Simulation summary

| crystal | symmetry | method | remark | result |
|---|---|---|---|---|
| 2H-WS2 | P63/mmc | rev-vdW-DF2 | - | cell volume V (6 atoms) 107.9 Å³; volume per atom 17.98 Å³ |
| KCl5 | Cm | rev-vdW-DF2 | - | unit cell volume (12 atoms) 358.2 Å³ |
| In2Sc2C | R-3m | DFT-PBEsol | - | cell volume V (hexagonal axes) 294.4 Å³; number of atoms in the cell 15; volume per atom 19.63 Å³ |
| ZnHg3STe3 | R3m | DFT-r2SCAN | - | unit cell volume (hexagonal axes) 752.6 Å³; number of formula units Z 3 |
| Pb2FeWO6 | Fm-3m | DFT-PBEsol | - | unit-cell volume (40 atoms) 502.1 Å³ |
| Pb2SnSe2Te | P-3m1 | DFT-PBEsol | - | unit cell volume (Z = 1) 175.6 Å³ |
| PbSnZnSe3 | P21/m | SevenNet-0 (machine-learned potential) | - | volume of the unit cell 355.4 Å³; number of formula units Z 2; volume per atom 29.62 Å³ |
| yttrium iron garnet (Fe5Y3O12) | - | PBE+U | - | unit cell volume (160 atoms) 1950 Å³ |
| Cd2NaRbBr6 | R3 | r2SCAN+rVV10 | - | unit cell volume (hexagonal axes) 918.0 Å³; number of formula units Z 3 |
| TcGa15ON15 | Cm | HSEsol | - | unit cell volume (Z = 2) 727.0 Å³ |
| Ti3Mo13 | Amm2 | DFT-r2SCAN | - | unit cell volume (32 atoms) 499.9 Å³ |
| RuMn3Lu2Si4 | C2/m | DFT-r2SCAN | - | unit cell volume 639.2 Å³; number of formula units Z 4 |
| Ru2EuAs2 | I4/mmm | DFT-r2SCAN | - | unit cell volume (10 atoms) 188.0 Å³ |
| In2ZnGeO6 | P-6m2 | DFT (LDA) | - | unit cell volume (Z = 1) 116.8 Å³ |
| sinoite (Si2N2O) | - | DFT-r2SCAN | - | unit cell volume (Z = 4) 237.4 Å³ |
| Al5NP4 | R3m | DFT-PBE | - | volume of the unit cell (hexagonal axes, 30 atoms) 560.9 Å³; volume per atom 18.70 Å³ |
| KClF | I4/mmm | DFT-PBEsol | - | conventional cell volume 257.2 Å³; number of formula units Z 4 |
| SnPdLi2 | F-43m | DFT-r2SCAN | - | unit cell volume 254.2 Å³; number of atoms in the cell 16 |
| GaCdSbTe | Pmn21 | r2SCAN+rVV10 | - | volume of the conventional unit cell (Z = 2) 250.4 Å³ |
| Ba2MgInAu4Zn4 | C2/m | DFT-HSE06 | - | unit-cell volume (24 atoms) 558.7 Å³ |
| A15 Nb3Sn | Pm-3n | DFT-r2SCAN | - | unit-cell volume (Z = 2) 149.1 Å³ |
| CrSi | Pm-3m | MACE-MPA-0 (machine-learned potential) | - | unit-cell volume 23.81 Å³; number of atoms in the cell 2 |
| WC-type ZrS | - | PET-OMAD-S (machine-learned potential) | - | cell volume V 34.52 Å³; number of formula units Z 1; volume per atom 17.26 Å³ |
| Ba2FeLi | R3m | DFT-r2SCAN | not the ground state | volume of the unit cell (hexagonal axes, 12 atoms) 494.6 Å³; volume per atom 41.22 Å³ |